Computed values

K2AgSb (Cmcm, #63), point defect Te_Sb | r2SCAN+rVV10 with HSE06 band edges | (1+/0) CTL above the VBM 1.64 eV | (1+/0) CTL below the CBM 0.05 eV
K2Ca6Si4O15 (P2/c, #13), point defect V_K | HSE06 (remark: further charges may be stable) | (0/1−) CTL above the VBM 0.73 eV | (0/1−) CTL below the CBM 5.93 eV
SrSnF6 (Fm-3m, #225), point defect H_i | HSE06 (remark: further charges may be stable) | (1+/1−) CTL above the VBM 6.09 eV | (1+/1−) CTL below the CBM 2.00 eV
Ca3Ge2As4 (P21/c, #14), point defect Sn_As, Wyck. 4e, frac. coords [0.49, 0.2, 0.77] | HSE06 | (0/1−) CTL above the VBM 0.52 eV | (0/1−) CTL below the CBM 0.70 eV